DFT results

## silver hexafluoroarsenate [#148]
DFT-r2SCAN results
ratio of bulk modulus to shear modulus: 2.55
longitudinal sound velocity v$_L$: 2.39 km/s
transverse sound velocity: 1.21 km/s
Debye sound velocity v$_D$: 1.36 km/s
T$_D$: 168 K
κ$_{min}$: 0.46 W m⁻¹ K⁻¹

## beta-indium monoselenide
r²SCAN and r²SCAN+rVV10 results
total (electronic + ionic) dielectric constant: 9
expt.: InSe (phase not stated): static permittivity = 10.6